Simulation summary

* B3IrU (P63/mmc): r²SCAN ΔE_hull 9 meV/atom, cohesion energy 6.82 eV per atom, total DOS at the Fermi energy 0.54 per eV per atom, bare Sommerfeld coefficient 6.35 mJ/(mol K²), volumetric mass density 13.39 g/cm^3, formation energy per atom including spin-orbit coupling -0.611 eV per atom